With r²SCAN, we obtain for KSmHP3O10 (space group P-1, no. 2) an energy separation ΔE to the next valence band of 0.09 eV.

Calculations on SnZrSe3Te (space group P3m1, no. 156) with r2SCAN+rVV10 yield a ΔE_f of -0.88 eV per atom.

Calculations on Sc6InAs2Te3 (space group C2/m, no. 12) with r²SCAN yield a principal EFG component V_zz at the In site of 8.96 ×10²¹ V/m², an asymmetry parameter η of the In EFG tensor of 0.46, an abs(C_Q) for In of 167 MHz, a position of the highest-frequency peak in the indium NQR spectrum of 27.4 MHz, a principal EFG component V_zz at the As site of 0.69 ×10²¹ V/m² and an asymmetry parameter η of the As EFG tensor of 0.97.

With r²SCAN, we obtain for chi-phase Zr5Re24 a bulk modulus K of 316 GPa.

Calculations on the 193Ir Mössbauer spectrum of TiCoIrPt (space group Pmmm) with r²SCAN yield an Ir Mössbauer isomer shift with respect to iridium metal of 0.76 mm/s.

Calculations on Pt2CoAl (space group I4/mmm, no. 139) with r²SCAN yield a C11 of 312 GPa, a C12 of 176 GPa, a C13 of 164 GPa, a C33 of 315 GPa, a C44 of 101 GPa and a C66 of 155 GPa.

With r2SCAN+U shifted to the HSE06 gap, we obtain for KCe(CO3)2 (space group C2/c, no. 15) a static index of refraction (electronic only) of 1.61, an ε_∞ of 2.58, a refractive index at 589 nm of 1.62, a long-wavelength Δn of 0.114, a Δn at 589 nm of 0.119 and an Abbe number of 66.

With r²SCAN, we obtain for Mn2Pd8S (space group P4/mmm, no. 123) a principal EFG component V_zz at the Mn site of -0.03 ×10²¹ V/m².

With AM05, we obtain for Pb2Zn2S3Te (space group Amm2, no. 38) a cell volume per atom of 27.3 A^3/atom.

Calculations on MgTiRuIr (space group F-43m, no. 216) (biaxial ε_∥ = +1%, (111) plane) with r2SCAN+rVV10 yield a density of electronic states g(E) within roughly 0.2 eV on either side of the Fermi level of 0.659 states/eV per atom, an average band velocity magnitude at E_F of 4.666 10⁵ m/s, a ΔE vs. the undeformed cell of 2.983 meV per atom and a mean in-plane normal stress in the tension-positive convention of 3.325 GPa.

Calculations on Rh2ZnIn (space group P4/mmm, no. 123) with r²SCAN yield an In 5p orbital occupancy per atom of 2.1 and an occupied In 5p band center relative to the Fermi level of -3.96 eV.

With r²SCAN, we obtain for ScRhPdSb (space group F-43m) a L* of 69, a colour parameter a* of 1, a CIE b* of -4 and a C*_ab of 4.

With PBEsol, we obtain for MnFe2Al3 (space group Cmmm, no. 65) a cell volume per atom of 11.9 A^3/atom.

With AMSET without the carriers' screening of phonons (r2SCAN's bands fitted to HSE06's, with spin-orbit coupling), we obtain for Cu2CdSiSe3S (space group Cm, no. 8) a S (AMSET, n_e = 10¹⁹ cm⁻³, T = 900 K) of -230 μV K⁻¹, a polar optical phonon scattering rate of electrons in the pure crystal at 900 K of 103.0 per ps and a polar optical phonon (POP) fraction of intrinsic electron scattering at 900 K of 92 %.

Calculations on Ba2In2O5 (space group P4/mmm, no. 123) with r2SCAN + SOC (remark: The undoped crystal's own electrons and holes change the coefficient by 10 μV/K or more up to 10¹⁸ per cm³ at 600 K and up to 10¹⁹ at 900 K, and the second set's often at heavier doping and lower temperature too. Those values, of which some even have their sign reversed, hang on the gap, and on giving electrons and holes the same relaxation time. r2SCAN usually makes a gap too narrow. HSE06 gives these bands a gap of 1.45 eV) yield a Seebeck coefficient S of the undoped material at 600 K of -356 μV K⁻¹ and a Seebeck coefficient S of the undoped material at 900 K of -250 μV K⁻¹.

With r2SCAN+rVV10 with HSE06 band edges, we obtain for BeS(111)A [F-43m] contacted by Fe(111) [Im-3m], fit 3 (remark: this method failed a lab check: a barrier's change between two metals on one substrate) an n-SBH of 1.42 eV and a p-SBH of 2.65 eV.

Calculations on LaPd3Pt2 (space group P6/mmm) with r²SCAN yield a rigidity modulus of 56.3 GPa, an elastic modulus (E) of 151 GPa, a Poisson's ratio of 0.34, a theoretical density of 12.6 g/cm^3, a bulk modulus of 157 GPa and a universal elastic anisotropy index of 0.28.

With r2SCAN+U, we obtain for Y2MnCrO6 (space group P21/c) a vibrational free energy at 50 K of 66 meV per atom, a vibrational free energy at 100 K of 65 meV per atom, a vibrational free energy at 200 K of 57 meV per atom, a vibrational free energy at 298 K of 43 meV per atom, a vibrational free energy at 600 K of -39 meV per atom and a vibrational free energy at 1000 K of -203 meV per atom.

Calculations on CeCoOs (space group Imma, no. 74) with r²SCAN yield a maximum ρλ over the transport axes of 21.3 ×10⁻¹⁶ Ω m² and a spin polarization P of the electric current of 34 %.

With r²SCAN, we obtain for TaVFe2P2 (space group Pmn2_1, no. 31) a cell volume per atom of 11.9 A^3/atom.

With r²SCAN, we obtain for 8H perovskite NaBa4Ru3O12 (temp. 300 K) a lattice thermal conductivity κ_L in the a direction of 2.2 W/(m K), a b-direction phonon thermal conductivity k_ph of 2.2 W/(m K) and a lattice thermal conductivity κ_l in the c direction of 1.4 W/(m K).

Calculations on NiGaRhO4 (space group P4_122, no. 91) with r2SCAN+U yield an effective mass of electrons in the (001) plane of 0.57 m_0 and an electron m* (∥ c) of 2.4 m_0.

With r²SCAN, we obtain for PdScF6 (space group P-1, no. 2) a Pd–F nearest-neighbor distance of 1.96 Å and a Sc–F nearest-neighbor distance of 1.97 Å.

Calculations on Cs2RbGdF6 (space group Fm-3m, no. 225) with r²SCAN yield an E above hull of 17 meV per atom, a cohesive energy per atom of 4.65 eV per atom and a theoretical density of 4.48 g/cm^3.